Computed values

We ran HSEsol on V3Mo3Si2 in #155 and found that its unit cell volume (hexagonal axes, 24 atoms) is 316.1 Å³. We ran PET-MAD-S 1.6 (machine-learned potential) on Y4HfZrN6 in #12 and found that its unit cell volume is 327.3 Å³ and its number of atoms in the cell is 24. When α-SnS in Pnma is calculated with MACE-MPA-0 (machine-learned potential), the unit cell volume is 209.2 Å³ and the number of formula units Z is 4. We ran PET-OMat-S (machine-learned potential) on 3R-CuAlO2 and found that its volume of the conventional unit cell (hexagonal axes) is 122.4 Å³ and its number of atoms in the cell is 12. When W3CoNiAl3 in #190 is calculated with DFT-r2SCAN, the unit cell volume is 230.2 Å³ and the number of formula units Z is 2. We ran DFT (LDA) on Zr2TiRh3 in #123 and found that its cell volume V (6 atoms) is 95.09 Å³ and its volume per atom is 15.85 Å³. We ran SevenNet-l3i5 (machine-learned potential) on TaNbSe5 in #38 and found that its unit cell volume is 410.6 Å³ and its number of formula units Z is 2. When Ge4SeTe3 in #12 is calculated with DFT (LDA), the cell volume is 393.5 Å³ and the number of formula units Z is 2. When WPt2Cu in P4/mmm is calculated with DFT-r2SCAN, the conventional cell volume (Z = 1) is 57.68 Å³. We ran DFT-r2SCAN on FeCo3Al2 in P-3m1 and found that its volume of the unit cell (Z = 1) is 67.86 Å³. When Cs2TeBrF6 in #225 is calculated with SevenNet-0 (machine-learned potential), the conventional cell volume is 1028 Å³, the number of formula units Z is 4 and the volume per atom is 25.70 Å³. We ran DFT-PBEsol on Y3Sc3FeP2 in #38 and found that its cell volume V (18 atoms) is 364.3 Å³ and its volume per atom is 20.24 Å³. We ran r²SCAN+rVV10 on MoPb12S2 in #160 and found that its conventional cell volume (hexagonal axes) is 1241 Å³ and its number of atoms in the cell is 45. We ran DFT-r2SCAN on SnGeN2 in #46 and found that its unit cell volume is 223.1 Å³ and its number of formula units Z is 4. We ran DFT-r2SCAN on CdZn3SSe3 in #156 and found that its cell volume is 186.8 Å³, its number of atoms in the cell is 8 and its volume per atom is 23.35 Å³. When Nb4Ge3Sn in #6 is calculated with PET-OMAD-S (machine-learned potential), the unit-cell volume is 149.0 Å³ and the number of atoms in the cell is 8.